Calculated properties

r2SCAN gives B20 chromium monogermanide (no spin) a ρ of 7.92 g/cc, a cohesive energy Ec of 3.47 eV atom⁻¹ and an electronic DOS g(EF) of 1.10 per eV per atom. r²SCAN+rVV10 predicts that Pt2PdS6 (P-3m1, trigonal) has a magnetic moment per atom of 0.00 μ_B/atom.